DFT results

ZrRhSi (P-62m) by r2SCAN => unit cell volume (9 atoms) 143.5 Å³
CaCu2Si2 (I4/mmm) by r2SCAN => unit cell volume 160.0 Å³, number of atoms in the cell 10, volume per atom 16.00 Å³
tetragonal dibarium ferrite (P4/mmm, #123) by HSE06 => unit cell volume (9 atoms) 127.9 Å³
orthorhombic CsAuLiCl3 (Ama2, #40) by PBE => unit cell volume 753.9 Å³, number of formula units Z 4
hexagonal silicon dioxide (P6222, #180) by r2SCAN => unit cell volume 124.7 Å³, number of formula units Z 3, volume per atom 13.86 Å³
rhombohedral Ba3P2O6 (R-3m, #166) by r2SCAN => unit cell volume (hexagonal axes, 33 atoms) 566.6 Å³
tetragonal ScPdAg (I4mm, #107) by r2SCAN => unit cell volume (6 atoms) 106.0 Å³, volume per atom 17.66 Å³
tetragonal Cs4TlBr5 (I4, #79) by HSE06 => unit cell volume 951.5 Å³, number of formula units Z 2